Simulation summary

We ran r2SCAN+rVV10 on Ag2CdSnSe2S2 (space group Fmm2) and found that its C44 is 13.0 GPa, its C55 is 18.4 GPa and its C66 is 6.0 GPa.
We ran r²SCAN on omega-hafnium and found that its electron-phonon resistivity at 300 K is 36.0 μΩ·cm. In experiments on Hf (hcp, P63/mmc), the resistivity is 29.6 μΩ cm.
When the complex formed by a substitutional Hf impurity at the Ge site and a substitutional F impurity at the O site in alpha-quartz germanium dioxide is calculated with HSE06 (remark: shallow levels aren't counted), the maximum stable charge is 1 e.
We ran r²SCAN on LiIn3F6 (space group Fm-3m) and found that its mean atoms-in-molecules (AIM) charge on Li is 0.93 e, its mean atoms-in-molecules (AIM) charge on In is 1.35 e and its mean atoms-in-molecules (AIM) charge on F is -0.83 e.
When Lu2Ni2In (space group Cmmm) is calculated with r²SCAN, the absorption cross section per unit volume of a small sphere in water from 400 to 700 nm is 20 μm²/μm³ and the absorption cross section per unit volume of a small sphere in water from 700 to 1350 nm is 5.8 μm²/μm³.
We ran HSE06 + spin-orbit coupling on Hg0.125Mg0.875S/In0.1875Ga0.8125P on GaAs(110) (remark: this method failed a lab check: barrier for electrons) and found that its barrier height for electrons going from Hg0.125Mg0.875S to In0.1875Ga0.8125P is 0.168 eV.
When Rb2OsO3 (space group P63/m) is calculated with r2SCAN+rVV10, the average QTAIM atomic volume of Rb is 27.8 Å^3, the average QTAIM atomic volume of Os is 27.1 Å^3 and the average QTAIM atomic volume of O is 19.4 Å^3.
When GeSi7C2 (space group Imm2) is calculated with PBEsol, the density is 3.142 g/cm³, the mean nearest-neighbor separation is 2.082 angstrom, the unit-cell parameter a is 3.442 angstrom, the unit-cell parameter b is 18.38 angstrom, the unit cell dimension c is 4.899 angstrom and the average distance from the Ge site to its 4 nearest neighbors is 2.328 angstrom.
We ran rVV10 on C6H10S2 (space group P21/c) (biaxially strained by -1.5% in the (001) plane) and found that its volume is 10.3 Å^3/atom.
We ran EAM (force field) on Ta8Co3NiAl12 (space group R-3m) (remark: doubtful: it relaxed to a cell whose proportions differ from the given one's by over 8%) and found that its C44 is 34.34 GPa, its highest Γ-point phonon frequency of the simulation cell is 452.4 1/cm, its excess enthalpy over a mechanical mixture of R-3m Ta2NiAl3 and R-3m Ta2CoAl3 is -0.009 meV per atom, its Poisson's ratio νH in the Hill approximation is 0.368, its longitudinal wave velocity of the polycrystalline aggregate is 4.477 km/s and its transverse wave speed cT in a polycrystalline solid is 2.047 km/s.
When CrVON (space group Pmm2) is calculated with r²SCAN, the net magnetization is 0.00 μ_B/atom.
We ran r2SCAN shifted to the HSE06 gap on TmAl3C3 (space group P63/mmc) (remark: 4f levels left out) and found that its calculated absorption threshold measured from the band-gap energy is 1.24 eV, its direct absorption onset at α = 10 μm⁻¹ is 2.27 eV, its coefficient of direct absorption for 589 nm light is 5.7 per μm and its maximum theoretical PV efficiency for a 0.5-micrometer-thick absorber (direct absorption only) is 5.6 %.